Calculated properties

r2SCAN+rVV10 gives tetragonal La₂CuSb₄ (P4̄m2, #115) a unit cell volume of 193.1 Å³ and a number of atoms in the cell of 7.